C12H16Cl2CuN4O2 in P-1 was studied in r2SCAN+rVV10, where its separation of the two highest valence bands in the VBM spin channel equals 0.18 eV.
Within r2SCAN+U, Co3(C2O4)(SeO3)2 in C2/m is found to have a separation of the two highest valence bands in the VBM spin channel of 0.14 eV.
Within r2SCAN+U, NaFeV2O7 in C2 is found to have a separation of the two highest valence bands in the VBM spin channel of 0.01 eV.
Fe(SO4)F in P-1 was studied in r2SCAN+U, where its separation of the two highest valence bands in the VBM spin channel equals 0.05 eV.
CsRuS2 in C2/m was studied in r2SCAN+rVV10, where its separation of the two highest valence bands in the VBM spin channel equals 0.09 eV.
Rb3CeY2Te6 in C2/m was studied in r2SCAN+rVV10, where its separation of the two highest valence bands in the VBM spin channel equals 0.72 eV and its separation of the valence-band edges of the two spin channels equals 0.68 eV.
Within r2SCAN+U, MnTi(BO3)2 in R-3 is found to have a separation of the two highest valence bands in the VBM spin channel of 0.07 eV.
Within r2SCAN+rVV10, C22H36CoN6O12 in P-1 is found to have a separation of the two highest valence bands in the VBM spin channel of 0.13 eV and a separation of the valence-band edges of the two spin channels of 0.38 eV.
Within r2SCAN+U, LiFePO4 in Cmcm is found to have a separation of the two highest valence bands in the VBM spin channel of 1.17 eV.
Within r2SCAN+rVV10, CmBr2Cl in Pm is found to have a separation of the two highest valence bands in the VBM spin channel of 0.01 eV.
Within DFT-r2SCAN, K2Zn2MnS4 in C2/m is found to have a separation of the two highest valence bands in the VBM spin channel of 1.21 eV.
Na2Ba6Cr2Ru2O17 in P63/mmc was studied in DFT-r2SCAN, where its separation of the two highest valence bands in the VBM spin channel equals 0.00 eV.
Cs2NbAtBr5 in Fmm2 was studied in r2SCAN+rVV10, where its separation of the two highest valence bands in the VBM spin channel equals 0.77 eV.
Within r2SCAN+U, RaFeO3 in R3m is found to have a separation of the two highest valence bands in the VBM spin channel of 0.00 eV.
RbK2PuI6 in R3 was studied in r2SCAN+rVV10, where its separation of the two highest valence bands in the VBM spin channel equals 0.19 eV and its separation of the valence-band edges of the two spin channels equals 1.05 eV.
CsCoScSe3 in Cmcm was studied in r2SCAN+rVV10, where its separation of the two highest valence bands in the VBM spin channel equals 0.28 eV.